{"compound": "Sc5Zr2NbP8", "space_group": "#160", "method": "r2SCAN", "unit cell volume (hexagonal axes) [Å³]": 877.4, "number of atoms in the cell": 48}
{"compound": "InAsS3", "space_group": "#36", "method": "HSEsol", "unit cell volume [Å³]": 437.0, "number of atoms in the cell": 20, "volume per atom [Å³]": 21.85}
{"compound": "antiperovskite Mn4N", "method": "PBEsol", "unit cell volume [Å³]": 50.05, "number of atoms in the cell": 5}
{"compound": "CaMg2Au3", "space_group": "#123", "method": "PBEsol", "unit cell volume (Z = 1) [Å³]": 114.5}
{"compound": "In3PAsSb", "space_group": "P3m1", "method": "SCAN", "unit cell volume (6 atoms) [Å³]": 175.4, "volume per atom [Å³]": 29.24}
{"compound": "KCeAgSe3", "space_group": "#11", "method": "r2SCAN+rVV10", "unit cell volume [Å³]": 340.8, "number of formula units Z": 2, "volume per atom [Å³]": 28.40}
{"compound": "stibiocolumbite (NbSbO4)", "method": "r2SCAN", "unit cell volume (24 atoms) [Å³]": 327.1}
{"compound": "full-Heusler TaFe2Al", "space_group": "Fm-3m", "method": "LAK", "unit cell volume (Z = 4) [Å³]": 209.1}
{"compound": "RbSrBr3", "space_group": "#63", "method": "r2SCAN", "unit cell volume [Å³]": 746.0, "number of formula units Z": 4}
{"compound": "AgNiPdF6", "space_group": "#102", "method": "r2SCAN+U", "unit cell volume [Å³]": 236.7, "number of formula units Z": 2}
{"compound": "high-pressure delta-V2O5", "method": "MACE-MPA-0 (machine-learned potential)", "unit cell volume [Å³]": 304.3, "number of formula units Z": 4, "volume per atom [Å³]": 10.87}
{"compound": "K2Pu2TiS6", "space_group": "#12", "method": "r2SCAN+rVV10", "unit cell volume (Z = 2) [Å³]": 581.9, "volume per atom [Å³]": 26.45}
{"compound": "ScAlO3", "space_group": "#221", "method": "rigid-ion Morse (force field)", "unit cell volume (5 atoms) [Å³]": 49.78}
{"compound": "TaNb4Fe", "space_group": "#12", "method": "HSE12s", "remark": "doubtful", "unit cell volume (Z = 2) [Å³]": 209.8}
{"compound": "Sn2O3", "space_group": "#14", "method": "MACE-MPA-0 (machine-learned potential)", "unit cell volume [Å³]": 291.3, "number of formula units Z": 4}
{"compound": "MgYAuCu", "space_group": "#216", "method": "r2SCAN+D3(BJ)", "unit cell volume [Å³]": 303.7, "number of formula units Z": 4}
{"compound": "CsScS2", "space_group": "#194", "method": "HSE06", "unit cell volume [Å³]": 206.3, "number of formula units Z": 2}
{"compound": "Sn2C", "space_group": "#156", "method": "PBEsol", "unit cell volume (12 atoms) [Å³]": 242.4}
{"compound": "YCoNi2", "space_group": "#166", "method": "PBEsol", "unit cell volume (hexagonal axes, 36 atoms) [Å³]": 497.5}
{"compound": "AuCuGa4", "space_group": "Pmn21", "method": "PET-OMat-S (machine-learned potential)", "unit cell volume [Å³]": 207.7, "number of atoms in the cell": 12, "volume per atom [Å³]": 17.31}
{"compound": "CaNi4In", "space_group": "#216", "method": "r2SCAN", "unit cell volume [Å³]": 339.8, "number of atoms in the cell": 24}
{"compound": "SnGe7Se5Te3", "space_group": "Pm", "method": "rev-vdW-DF2", "unit cell volume [Å³]": 412.3, "number of atoms in the cell": 16}
{"compound": "RuCo3Al4", "space_group": "#123", "method": "LDA", "unit cell volume (Z = 1) [Å³]": 92.11, "volume per atom [Å³]": 11.51}
{"compound": "Sr2Cu2BiSb", "space_group": "P-4m2", "method": "SevenNet-0 (machine-learned potential)", "unit cell volume (12 atoms) [Å³]": 331.3, "volume per atom [Å³]": 27.61}
{"compound": "Rb4SbBr", "space_group": "#123", "method": "r2SCAN+rVV10", "unit cell volume (6 atoms) [Å³]": 296.4, "volume per atom [Å³]": 49.40}
{"compound": "Sn2NbTe2", "space_group": "#139", "method": "vdW-DF2", "unit cell volume (10 atoms) [Å³]": 297.9, "volume per atom [Å³]": 29.79}
{"compound": "TiRuO3", "space_group": "R3c", "method": "PET-MAD-S 1.6 (machine-learned potential)", "remark": "doubtful: it relaxed to a cell whose proportions differ from the given one's by over 8%", "unit cell volume (hexagonal axes, 30 atoms) [Å³]": 309.6}
{"compound": "Al3NPSb", "space_group": "#156", "method": "PET-MAD-S 1.6 (machine-learned potential)", "unit cell volume (Z = 1) [Å³]": 115.1}
{"compound": "Hf2GeTeS4", "space_group": "#156", "method": "HSE06", "unit cell volume [Å³]": 226.7, "number of atoms in the cell": 8}
{"compound": "KMnCrO4F", "space_group": "Pna21", "method": "r2SCAN", "unit cell volume [Å³]": 993.3, "number of atoms in the cell": 64, "volume per atom [Å³]": 15.52}
{"compound": "Cs2CuSbF6", "space_group": "#123", "method": "PBE+D3(BJ)", "unit cell volume [Å³]": 200.7, "number of atoms in the cell": 10, "volume per atom [Å³]": 20.07}
{"compound": "Co2Sn3Te3", "space_group": "P21/c", "method": "r2SCAN+rVV10", "unit cell volume [Å³]": 753.9, "number of atoms in the cell": 32}